Simulation summary

DFT (r2SCAN) run on Li2SnSe3 in Cc finished: unit-cell volume (24 atoms) = 618.0 Å³
DFT-PBEsol run on ScGaAl2N4 in #111 finished: unit-cell volume = 92.87 Å³, number of formula units Z = 1, volume per atom = 11.61 Å³
DFT (r2SCAN) run on CuGeP2 in Fdd2 finished: unit-cell volume (32 atoms) = 593.7 Å³
optB88-vdW run on CdHg3STe3 in Pmm2 finished: unit-cell volume (8 atoms) = 261.6 Å³
DFT-PBEsol run on HfIn2 in #123 finished: unit-cell volume = 68.33 Å³, number of atoms in the cell = 3
revPBE run on szomolnokite (FeSO4·H2O) finished: unit-cell volume (Z = 4) = 403.9 Å³, volume per atom = 11.22 Å³
hybrid DFT (HSE06) run on K2GaAlSe4 in #121 finished: unit-cell volume = 427.5 Å³, number of atoms in the cell = 16, volume per atom = 26.72 Å³
SevenNet-0 (machine-learned potential) run on Yb2H3Br in P-3m1 finished: unit-cell volume = 89.63 Å³, number of formula units Z = 1, volume per atom = 14.94 Å³
r2SCAN+rVV10 run on GeWTe3 in #2 finished: unit-cell volume = 1658 Å³, number of atoms in the cell = 60
r2SCAN+rVV10 run on Y3Te4 in #221 finished: unit-cell volume = 227.2 Å³, number of formula units Z = 1
DFT-PBEsol run on BaNi2N2O8 in #148 finished: unit-cell volume (hexagonal axes, 39 atoms) = 407.8 Å³
DFT (r2SCAN) run on CHAsO in #31 finished: unit-cell volume (8 atoms) = 84.24 Å³
PET-OMat-S (machine-learned potential) run on NaLiAu2Br4 in #10 finished: unit-cell volume (8 atoms) = 255.1 Å³, volume per atom = 31.89 Å³
DFT (r2SCAN) run on YPdAlSi2 in #119 finished: unit-cell volume = 169.8 Å³, number of formula units Z = 2, volume per atom = 16.98 Å³
DFT (LDA) run on double perovskite Cs2AgSbBr6 in Fm-3m finished: unit-cell volume (40 atoms) = 1297 Å³
BEEF-vdW run on VNbCN in P4/nmm finished: unit-cell volume = 81.06 Å³, number of formula units Z = 2
r2SCAN+D3(BJ) run on NaCu2PSe4 in I-42m finished: unit-cell volume = 349.8 Å³, number of atoms in the cell = 16
DFT-PBEsol run on CaIn2GaAl in #119 finished: unit-cell volume = 239.3 Å³, number of atoms in the cell = 10
HSE06+D3 run on CuHgSCl in #51 finished: unit-cell volume (16 atoms) = 351.0 Å³
DFT-PBEsol run on AlPt2 in #139 finished: unit-cell volume = 86.81 Å³, number of atoms in the cell = 6
DFT (LDA) run on double perovskite Rb2AgSbCl6 finished: unit-cell volume (40 atoms) = 1103 Å³
rMS-RPBEl run on Ta2NbIr in #225 finished: unit-cell volume (Z = 4) = 264.4 Å³
PET-OMAD-S (machine-learned potential) run on AgCu2VSe4 in #111 finished: unit-cell volume = 183.4 Å³, number of formula units Z = 1
DFT-PBE run on HgZnS2 in #186 finished: unit-cell volume = 373.7 Å³, number of formula units Z = 4
PET-OMat-S (machine-learned potential) run on ScGa3N4 in #6 finished: unit-cell volume = 99.78 Å³, number of formula units Z = 1, volume per atom = 12.47 Å³
DFT (r2SCAN) run on CoPt2 in P63mc finished: unit-cell volume (Z = 2) = 85.14 Å³
DFT (r2SCAN) run on BaCa3Pd6Cu2 in R3m finished: unit-cell volume (hexagonal axes, 36 atoms) = 682.4 Å³, volume per atom = 18.96 Å³
PET-OMAD-S (machine-learned potential) run on In5Ga2PAs6 in R3m finished: unit-cell volume (hexagonal axes) = 1104 Å³, number of atoms in the cell = 42, volume per atom = 26.28 Å³
DFT-PBE run on TaNb2C3 in #164 finished: unit-cell volume = 67.29 Å³, number of atoms in the cell = 6
DFT (r2SCAN) run on Pt2VGa in #123 finished: unit-cell volume = 58.44 Å³, number of atoms in the cell = 4
DFT-PBEsol run on Mn4Be3S6Se in R3m finished: unit-cell volume (hexagonal axes, Z = 3) = 753.5 Å³
DFT (r2SCAN) run on Ra2MgMoO6 in #186 finished: unit-cell volume = 290.4 Å³, number of atoms in the cell = 20